Simulation summary

With optB86b-vdW, we obtain for Fe5Si (space group C2/m) (no spin) (remark: doubtful: it includes the strain energy of another functional's geometry) an energy relative to the ferromagnetically initialized state of 103.2 meV per Fe atom.